[r²SCAN] rhombohedral TlGeI3 (space group R-3) (remark: doubtful): CBM effective mass = 0.77 m0
[r2SCAN+rVV10] stannite CuMn2InSe4, -0.5% uniaxial strain parallel to [110]: CBM effective mass = 0.23 m0
[r2SCAN+U] monoclinic NaLiMn(CO3)(PO4) (space group P21): CBM effective mass = 1.50 m0
[r2SCAN+U+rVV10] monoclinic CsMgVBr6 (space group C2): CBM effective mass = 7.30 m0